Calculated properties

According to r2SCAN+rVV10, Pt2CoLa6Br3 (#12) has an ω_p of 2.16 eV, a v_F,rms of 2.79 ×10⁵ m/s, a ρ·λ of 31.9 ×10⁻¹⁶ Ω m², a ħω_p,min of 0.91 eV, a Drude plasma energy (maximum over directions) of 2.59 eV and a best-axis ρλ of 22.4 ×10⁻¹⁶ Ω m².